{"formula": "NdNiAl2", "sg": "Cmcm", "xc": "DFT (PBEsol)", "remark": "doubtful: the run may have ended in a false, metastable or unconverged electronic or spin state; other calculations of this phase find no net moment", "total spin moment per formula unit [μB]": 3.65}
{"formula": "WCo2", "sg": "Fd-3m", "xc": "DFT (PBE)", "remark": "another spin order may be lower", "total spin moment per formula unit [μB]": 0.77}